DFT results

the Cu-Au-Zn compound Cu6Au3Zn (P2_1/m, No. 11) was studied in DFT-r2SCAN, where its cell volume (20 atoms) equals 271.0 Å³ and its volume per atom equals 13.55 Å³.

ilmenite-type MgGeO3 (R-3, No. 148) was studied in r²SCAN+rVV10, where its cell volume (hexagonal axes, 30 atoms) equals 288.9 Å³.

CoYGeSi (Cmcm, No. 63) was studied in DFT-PBEsol, where its cell volume equals 262.4 Å³ and its number of atoms in the cell equals 16.

Within DFT-r2SCAN, CaBiRh2O6 (calcium bismuth rhodium oxide) (R3, No. 146) is found to have a cell volume (hexagonal axes) of 357.0 Å³ and a number of atoms in the cell of 30.